DFT results

Formula, Space group, Method, Result
beta-Ca, -, r2SCAN, unit-cell volume (2 atoms) 86.46 Å³
MgPb₅S₄Se₂, Amm2, LDA, unit-cell volume 596.2 Å³; number of formula units Z 2; volume per atom 24.84 Å³
ordered BaAgBiSe₀.₅S₂.₅, Pm, HSE06, unit-cell volume 321.7 Å³; number of atoms in the cell 12
Rb2K2Nb2O7, P-3m1, r²SCAN+rVV10, unit-cell volume 273.1 Å³; number of atoms in the cell 13; volume per atom 21.01 Å³
Sr2CoVAsO3, P4/nmm, r2SCAN, unit-cell volume 235.7 Å³; number of atoms in the cell 16; volume per atom 14.73 Å³
Mg-La-Cu compound Mg₃La₂Cu, Pmm2, r2SCAN, unit-cell volume 156.9 Å³; number of formula units Z 1; volume per atom 26.16 Å³
Ba-Ag-Zn-Sn compound BaAg₂ZnSn, Imm2, PBEsol, unit-cell volume 239.3 Å³; number of formula units Z 2
Ru-Co-Au compound Ru₆CoAu, Pm3̄, PBEsol, unit-cell volume 110.4 Å³; number of atoms in the cell 8; volume per atom 13.79 Å³
La2MnCo3P4, P-4m2, HISS, unit-cell volume 147.4 Å³; number of atoms in the cell 10
hcp Na, -, RPBE+D3, unit-cell volume 76.47 Å³; number of atoms in the cell 2
Hf₂BiScBa₂O₉, Cmmm, SevenNet-0+D3(BJ) (machine-learned potential), unit-cell volume 427.0 Å³; number of atoms in the cell 30
Tl₂SeCl₄, P4/mmm, HSEsol, unit-cell volume 214.7 Å³; number of formula units Z 1